Crystal, Space group, System, Method, Remark, Formation energy of a close antisite pair [eV]
tetragonal CuFeO₃SSr₂, "P4/nmm, no. 129", "Cu_Fe + Fe_Cu antisite pair, charge: 0", r2SCAN, -, 2.22
orthorhombic gadolinium orthogallate (GdGaO₃), "Pnma, no. 62", "Ga_Gd + Gd_Ga antisite pair, charge: 0", r2SCAN, -, 3.22
CaSb2F8, C2/m, "Ca and Sb on each other's sites, charge: 0", r2SCAN+rVV10, -, 1.05
PHF4, P21/c, "F and H on each other's sites, charge: 0", r2SCAN+rVV10, -, 0.23
monoclinic Ba₅ScTi₄O₁₅ (barium scandium titanium oxide), "Cm, no. 8", "Sc_Ti + Ti_Sc antisite pair, charge: 0", r2SCAN, -, -0.08
Ba2Zn2B6O13, "P-1, #2", "interchange of one B atom and one Zn atom, charge: 0", r2SCAN, "ends as another defect, in which an exchanged atom lies far from the site that it was given", 1.54
rhombohedral tin diselenide (SnSe₂), "R3̄m, no. 166", "Se_Sn + Sn_Se antisite pair, charge: 0", r2SCAN+rVV10, -, 2.29
pilsenite (Bi4Te3), R-3m, "Bi and Te on each other's sites, charge: 0", r2SCAN+rVV10, -, 0.05
hexagonal ditantalum nitride, "P3̄1m, no. 162", "N_Ta + Ta_N antisite pair, charge: 0", r2SCAN, "ends as another defect, in which an exchanged atom lies far from the site that it was given", 10.78
SrV3O7, Pnma, "Sr and V on each other's sites, charge: 0", r2SCAN+U, "ends as another defect, in which an exchanged atom lies far from the site that it was given", 2.13
tetragonal RuIn₃ intermetallic, "P4₂/mnm, no. 136", "In_Ru + Ru_In antisite pair, charge: 0", r2SCAN, -, 3.97
Mg2Ga, P-62c, "Ga and Mg on each other's sites, charge: 0", r2SCAN, -, 0.78
Co6Al5Ge, Cmmm, "Al and Ge on each other's sites, charge: 0", r2SCAN, -, 0.01